Task: estimate the r2SCAN meta-GGA result for TaGdBa2O6 in C2/m.
Answer: mean atomic spin moment of gadolinium including its induced spin density 7 μ_B